Simulation summary

| Crystal | Symmetry | Method | Result |
|---|---|---|---|
| Sn2CSi5 | Cmm2 | PBEsol | unit cell volume 323.2 Å³; number of atoms in the cell 16 |
| SiBS3 | P-3 | r²SCAN | conventional cell volume 210.1 Å³; number of formula units Z 2 |
| Ta6Mo5Sn | Immm, No. 71 | r²SCAN | volume of the conventional unit cell 410.6 Å³; number of formula units Z 2; volume per atom 17.11 Å³ |
| MgZnGa2 | Cmcm, No. 63 | r²SCAN | unit-cell volume 280.3 Å³; number of formula units Z 4 |
| RbDy2AlO5 | P2, No. 3 | r²SCAN | unit cell volume 1097 Å³; number of formula units Z 8; volume per atom 15.24 Å³ |
| Cu3Ta2O8 | P-1, No. 2 | r2SCAN+U+rVV10 | unit cell volume 147.5 Å³; number of formula units Z 1 |
| CeZr6O14 | Pmm2, No. 25 | r2SCAN+rVV10 | conventional cell volume 482.6 Å³; number of formula units Z 2; volume per atom 11.49 Å³ |
| Ca2SnGeF8 | P4mm | rVV10 | unit-cell volume 173.2 Å³; number of formula units Z 1 |